Mn₄Nb₂O₉ (P3̄c1)
functional: HSE
phonon MFP at 50% of cumulative κL at 300 K from the HSE06 Boltzmann transport equation: 26.4 nm
Γ_4ph/Γ_total of heat-carrying modes (300 K, BTE, HSE06): 10.5 %
HSE06 lattice thermal conductivity for 50 nm grains normalized to the bulk value at 300 K: 67.7 %

molybdenum(III) oxide (R3̄c)
functional: HSE
phonon MFP at 50% of cumulative κL at 300 K from the HSE06 Boltzmann transport equation: 87.5 nm
Γ_4ph/Γ_total of heat-carrying modes (300 K, BTE, HSE06): 0.8 %